| compound | space group | theory | result |
|---|---|---|---|
| SrCu2Se2 | #62 | r2SCAN | volume of the unit cell (20 atoms) 408.2 Å³ |
| Cu2Ga5O2N | #166 | r2SCAN | volume of the conventional unit cell (hexagonal axes) 366.3 Å³; number of atoms in the cell 30; volume per atom 12.21 Å³ |
| Y6Ni2Ge | Immm | r2SCAN | unit cell volume 891.7 Å³; number of formula units Z 4 |
| In2AlGaSb4 | P-42m | PET-MAD-S 1.6+D3(BJ) (machine-learned potential) | unit cell volume 251.9 Å³; number of formula units Z 1; volume per atom 31.49 Å³ |
| SnGeN2 | #46 | PET-OMAD-S (machine-learned potential) | unit-cell volume 221.0 Å³; number of formula units Z 4; volume per atom 13.81 Å³ |
| Pb4SnSe3Te2 | #107 | MACE-MPA-0 (machine-learned potential) | volume of the conventional unit cell 638.9 Å³; number of atoms in the cell 20; volume per atom 31.94 Å³ |
| YAlO2S | P4mm | HSE06 | conventional cell volume (5 atoms) 72.50 Å³ |
| Ta2Nb2CN3 | #12 | PBEsol | unit cell volume (16 atoms) 168.8 Å³ |
| Mg6RhAg3 | #11 | r2SCAN | cell volume (20 atoms) 357.6 Å³ |
| WReS2Te2 | P-6m2 | optB88-vdW | cell volume (Z = 1) 135.5 Å³; volume per atom 22.58 Å³ |
| 51R-silicon carbide | - | r2SCAN | volume of the unit cell (hexagonal axes, 102 atoms) 1054 Å³ |
| TiSnTe4 | #156 | r²SCAN+D3(BJ) | volume of the conventional unit cell 181.9 Å³; number of atoms in the cell 6 |